Calculated properties

Within DFT (r2SCAN), hexagonal Al3MnTi3Ge2 (space group P-62m, no. 189) is found to have a bulk resistivity times mean free path along the axis where the product is largest of 49.8 ×10⁻¹⁶ Ω m².